First-principles data

r2SCAN with HSE06's shift gives melt-quenched amorphous Ta–Al–O (21.6 at.% Ta, 9.7 at.% Al and 68.7 at.% O) (remark: a learned potential made the glass) a computed Tauc gap of 4.839 eV and a refractive index at 633 nm of 1.989.
r2SCAN with HSE06's shift predicts that amorphous Nb78Ta15Ti7 oxide (remark: a learned potential made the glass) has a computed Tauc gap of 4.21 eV and a refractive index at 633 nm of 2.168.
r2SCAN with HSE06's shift gives melt-quenched amorphous Hf–La–Sc–O (21.4 at.% Hf, 7.9 at.% La, 6.4 at.% Sc and 64.3 at.% O) (remark: a learned potential made the glass) a computed Tauc gap of 5.540 eV and a refractive index at 633 nm of 2.076.
r2SCAN with HSE06's shift gives melt-quenched amorphous Si–B–Mg–O–N (20.2 at.% Si, 10.7 at.% B, 8.7 at.% Mg, 51.4 at.% O and 9.1 at.% N) (remark: a learned potential made the glass) a computed Tauc gap of 5.76 eV and a refractive index at 633 nm of 1.591.
r2SCAN with HSE06's shift predicts that melt-quenched amorphous Ta–Si–Hf–O (14 at.% Ta, 9.3 at.% Si, 7.8 at.% Hf and 69 at.% O) (remark: a learned potential made the glass) has a computed Tauc gap of 5.076 eV and a refractive index at 633 nm of 1.886.
r2SCAN with HSE06's shift predicts that melt-quenched amorphous SiPTeS (atomic ratio Si:P:Te:S = 15:15:50:20) (remark: a learned potential made the glass; this method failed a lab check: Tauc gap, between like materials) has a computed Tauc gap of 0.842 eV.
r2SCAN with HSE06's shift gives melt-quenched amorphous Si–Al–O–N (21.3 at.% Si, 20.4 at.% Al, 28.6 at.% O and 29.7 at.% N) (remark: a learned potential made the glass) a computed Tauc gap of 4.939 eV and a refractive index at 633 nm of 1.843.
r2SCAN with HSE06's shift predicts that melt-quenched amorphous Ti–Ta–O (26.2 at.% Ti, 6.1 at.% Ta and 67.7 at.% O) (remark: a learned potential made the glass) has a computed Tauc gap of 3.995 eV and a refractive index at 633 nm of 2.403.
r2SCAN with HSE06's shift predicts that amorphous Si63Y37 oxynitride with 32% N (remark: a learned potential made the glass) has a computed Tauc gap of 4.831 eV and a refractive index at 633 nm of 1.868.
r2SCAN with HSE06's shift gives melt-quenched amorphous Ti–Nb–O (26.2 at.% Ti, 6.1 at.% Nb and 67.7 at.% O) (remark: a learned potential made the glass) a computed Tauc gap of 4.030 eV and a refractive index at 633 nm of 2.406.
r2SCAN with HSE06's shift gives amorphous Hf54Al32Y14 oxynitride with 22% N (remark: a learned potential made the glass) a computed Tauc gap of 4.12 eV and a refractive index at 633 nm of 2.103.
r2SCAN with HSE06's shift gives amorphous As31Te53Se16 (remark: a learned potential made the glass; this method failed a lab check: Tauc gap, between like materials) a computed Tauc gap of 0.737 eV.
r2SCAN with HSE06's shift gives melt-quenched amorphous Hf–Si–Nb–O (18.8 at.% Hf, 8.1 at.% Si, 5.5 at.% Nb and 67.6 at.% O) (remark: a learned potential made the glass) a computed Tauc gap of 4.678 eV and a refractive index at 633 nm of 1.958.
r2SCAN with HSE06's shift gives melt-quenched amorphous GeAsSe (atomic ratio Ge:As:Se = 15:29:56) (remark: a learned potential made the glass; this method failed a lab check: Tauc gap, between like materials) a computed Tauc gap of 1.612 eV.
r2SCAN with HSE06's shift gives melt-quenched amorphous Al–Ta–Si–O (19.8 at.% Al, 11.8 at.% Ta, 3.1 at.% Si and 65.3 at.% O) (remark: a learned potential made the glass) a computed Tauc gap of 5.041 eV and a refractive index at 633 nm of 1.810.
r2SCAN with HSE06's shift predicts that amorphous Si92Ca8 oxynitride with 75% N (remark: a learned potential made the glass) has a computed Tauc gap of 4.80 eV and a refractive index at 633 nm of 1.922.
r2SCAN with HSE06's shift predicts that melt-quenched amorphous Si–Al–B–P–O (22.3 at.% Si, 8.7 at.% Al, 2.1 at.% B, 1.7 at.% P and 65.2 at.% O) (remark: a learned potential made the glass) has a computed Tauc gap of 6.870 eV and a refractive index at 633 nm of 1.497.